{"formula": "MoSe2, doped with 10^20.7 cm⁻³ Ta, grown at 900 °C with anion share 0.8", "xc": "VASP (PBEsol)", "log10 of the holes per cm³": 20.70, "log10 of the solubility per cm³": 20.95, "supersaturation [eV]": -0.155}
{"formula": "Ga-doped Ge (10^20.11 cm⁻³) grown at 500 °C", "xc": "VASP (PBEsol with hybrid band edges)", "log10 of the holes per cm³": 20.11}
{"formula": "SnS, doped with 10^19.43 cm⁻³ Na and 10^19.4 cm⁻³ Pb, grown at 300 °C with anion share 1", "xc": "VASP (PBEsol with hybrid band edges)", "log10 of the holes per cm³": 19.43, "log10 of the compensating charge per cm³": 12.08, "log10 of the solubility per cm³": 19.71, "supersaturation [eV]": -0.0727}
{"formula": "SnSe:Na ([Na] = 10^19.95 cm⁻³, growth temperature 700 °C, anion share 1)", "xc": "Our DFT code (r2SCAN)", "log10 of the holes per cm³": 20.44, "acceptor level [eV]": 0.00104, "supersaturation [eV]": -0.233}
{"formula": "GaAs:Zn ([Zn] = 10^18.96 cm⁻³, growth temperature 750 °C, anion share 0.5)", "xc": "VASP (PBEsol)", "log10 of the holes per cm³": 18.96, "acceptor level [eV]": 0.0212, "log10 of the compensating charge per cm³": 13.29, "supersaturation [eV]": -0.727}
{"formula": "arsenic-doped ZnTe with a dopant concentration of 10^18.06 cm⁻³, annealed at 500 °C after growth at 1000 °C, an anion share of 0.48 and a hydrogen partial pressure of 10^−1 bar", "xc": "VASP (PBEsol with hybrid band edges)", "log10 of the holes per cm³": 17.91, "log10 of the compensating charge per cm³": 14.99, "supersaturation [eV]": -0.613}
{"formula": "Ga-doped Si (10^19.23 cm⁻³) grown at 1200 °C", "xc": "VASP (PBEsol with hybrid band edges)", "log10 of the holes per cm³": 19.23, "acceptor level [eV]": 0.0431, "log10 of the solubility per cm³": 20.04, "supersaturation [eV]": -0.400}
{"formula": "SnS, doped with 10^18.15 cm⁻³ Na, grown at 700 °C with anion share 1 and 10^−2.5 bar of hydrogen, annealed at 275 °C", "xc": "Our DFT code (r2SCAN)", "remark": "hydrogen from H2 or its compound with the anion, whichever gives it the lower chemical potential", "log10 of the holes per cm³": 20.41, "acceptor level [eV]": 0.00141, "log10 of the compensating charge per cm³": 15.06, "supersaturation [eV]": -0.634}
{"formula": "GaAs:Be ([Be] = 10^17.8 cm⁻³, growth temperature 850 °C, anion share 1)", "xc": "Our DFT code (r2SCAN)", "log10 of the holes per cm³": 17.73, "supersaturation [eV]": -0.966}
{"formula": "WSe2:Nb ([Nb] = 10^19 cm⁻³, growth temperature 1100 °C, anion share 0.75)", "xc": "Our DFT code (r2SCAN)", "log10 of the holes per cm³": 18.62, "log10 of the solubility per cm³": 21.08, "supersaturation [eV]": -1.11}
{"formula": "CuAlO2, doped with 10^20.3 cm⁻³ Mg and 10^16 cm⁻³ Ag, grown at 1000 °C with anion share 1 and copper share 0.9", "xc": "HSE06 defect energies in mass-action equilibrium", "log10 of the holes per cm³": 17.68, "log10 of the compensating charge per cm³": 13.79, "supersaturation [eV]": 0.286}
{"formula": "synthetic diamond (C) grown at 1700 °C and containing boron impurities at 10^18.5 per cm³", "xc": "VASP (PBEsol with hybrid band edges)", "log10 of the holes per cm³": 16.11, "log10 of the solubility per cm³": 19.76, "supersaturation [eV]": -0.869}
{"formula": "Si with 5% Ge, doped with 10^15.4 cm⁻³ Ga, grown at 700 °C", "xc": "VASP (PBEsol with hybrid band edges)", "log10 of the holes per cm³": 15.40, "acceptor level [eV]": 0.0413, "supersaturation [eV]": -0.876}
{"formula": "crystal of CuInSe2 with zinc doping of 10^20.7 per cm³, thermally annealed at 400 °C following 550 °C growth at anion share 1 and copper share 1 under hydrogen at 10^−2 bar", "xc": "VASP (PBEsol)", "log10 of the holes per cm³": 20.84, "acceptor level [eV]": 0.0386, "log10 of the compensating charge per cm³": 19.86, "supersaturation [eV]": -0.139}
{"formula": "WS2, doped with 10^20.55 cm⁻³ Nb, grown at 900 °C with anion share 0.8", "xc": "HSE06 defect energies with mass action", "log10 of the holes per cm³": 20.55, "supersaturation [eV]": 0.0335}
{"formula": "InSe–GaSe alloy (10% GaSe) doped with Zn to 10^17.6 cm⁻³ and grown at 650 °C at anion share 0.9", "xc": "Our DFT code (r2SCAN)", "log10 of the holes per cm³": 17.29, "log10 of the solubility per cm³": 17.74, "supersaturation [eV]": -0.0332}